crystal  space group  theory  imaginary dielectric function ε2 (interband only) at 3 eV  imaginary dielectric function ε2 (interband only) at 5 eV
Al2Co  P-62m  r2SCAN  16  16